NiIrSb (space group P4/nmm), 193Ir Mössbauer spectrum by DFT-r2SCAN -> Ir isomer shift relative to Ir metal -2.01 mm/s
tetragonal Ga2 Ir1 La1 Ru1 (space group I-4m2, No. 119), Ir-193 Moessbauer spectrometry by DFT-r2SCAN -> Ir isomer shift relative to Ir metal 0.03 mm/s
monoclinic Ca2 Ga6 Ir1 (space group C2/m, No. 12), Ir-193 Moessbauer spectrometry by DFT-r2SCAN -> Ir isomer shift relative to Ir metal -0.34 mm/s
trigonal Ir2 Ru1 Y3 (space group P-3m1, No. 164), Ir-193 Moessbauer spectrometry by DFT-r2SCAN -> Ir isomer shift relative to Ir metal 1.32 mm/s
monoclinic Ga9 Ir2 (space group P2_1/c, No. 14), Ir-193 Moessbauer spectrometry by DFT-r2SCAN -> Ir isomer shift relative to Ir metal -0.23 mm/s
IrPd5 (space group P-6m2), 193Ir Mössbauer spectrum by DFT-r2SCAN -> Ir isomer shift relative to Ir metal 0.03 mm/s
ScCoIr2B (space group P4/mmm), 193Ir Mössbauer spectrum by DFT-r2SCAN -> Ir isomer shift relative to Ir metal 0.21 mm/s
orthorhombic C1 Hf3 Ir1 (space group Cmcm, No. 63), Ir-193 Moessbauer spectrometry by DFT-r2SCAN -> Ir isomer shift relative to Ir metal 2.03 mm/s
orthorhombic Ge8 Ir1 Y4 (space group Pmm2, No. 25), Ir-193 Moessbauer spectrometry by DFT-r2SCAN -> Ir isomer shift relative to Ir metal 0.26 mm/s
La4Ir2Br (space group R-3m), 193Ir Mössbauer spectrum by r²SCAN+rVV10 -> Ir isomer shift relative to Ir metal 3.80 mm/s
Y3Rh2IrIn3 (space group P-62m), 193Ir Mössbauer spectrum by DFT-r2SCAN -> Ir isomer shift relative to Ir metal 0.54 mm/s
orthorhombic Ir2 Ru1 Zr3 (space group Cmmm, No. 65), Ir-193 Moessbauer spectrometry by DFT-r2SCAN -> Ir isomer shift relative to Ir metal 1.47 mm/s
monoclinic Ir2 Mg8 Ni1 (space group C2/m, No. 12), Ir-193 Moessbauer spectrometry by DFT-r2SCAN -> Ir isomer shift relative to Ir metal 0.92 mm/s
orthorhombic Ir1 Pd1 Sn2 (space group Pmc2_1, No. 26), Ir-193 Moessbauer spectrometry by DFT-r2SCAN -> Ir isomer shift relative to Ir metal -0.67 mm/s
orthorhombic Al1 Ir1 V6 (space group Amm2, No. 38), Ir-193 Moessbauer spectrometry by DFT-r2SCAN -> Ir isomer shift relative to Ir metal 2.07 mm/s
tetragonal Al4 Ge1 Ir1 (space group I4_1/amd, No. 141), Ir-193 Moessbauer spectrometry by DFT-r2SCAN -> Ir isomer shift relative to Ir metal 1.20 mm/s
Sc4RhIr2 (space group R-3m), 193Ir Mössbauer spectrum by DFT-r2SCAN -> Ir isomer shift relative to Ir metal 2.43 mm/s
Ni3RuIr3 (space group P63/m), 193Ir Mössbauer spectrum by DFT-r2SCAN -> Ir isomer shift relative to Ir metal 0.68 mm/s
Fe6CoIr (space group Cmmm), 193Ir Mössbauer spectrum by DFT-r2SCAN -> Ir isomer shift relative to Ir metal 1.01 mm/s
orthorhombic Ir1 Sc2 Zr1 (space group Pnma, No. 62), Ir-193 Moessbauer spectrometry by DFT-r2SCAN -> Ir isomer shift relative to Ir metal 2.96 mm/s
orthorhombic Hf1 Ir2 Si1 (space group Cmcm, No. 63), Ir-193 Moessbauer spectrometry by DFT-r2SCAN -> Ir isomer shift relative to Ir metal 0.23 mm/s
cubic Ir1 Rh1 Sn1 Zn1 (space group F-43m, No. 216), Ir-193 Moessbauer spectrometry by DFT-r2SCAN -> Ir isomer shift relative to Ir metal -1.31 mm/s, quadrupole splitting (QS) at the Ir site 0.00 mm/s
cubic Ir1 Li1 Y2 (space group Fm-3m, No. 225), Ir-193 Moessbauer spectrometry by DFT-r2SCAN -> Ir isomer shift relative to Ir metal 1.91 mm/s, quadrupole splitting (QS) at the Ir site 0.00 mm/s
trigonal Al1 Ir1 O6 Pb1 (space group P-31c, No. 163), Ir-193 Moessbauer spectrometry by DFT-r2SCAN -> Ir isomer shift relative to Ir metal 0.15 mm/s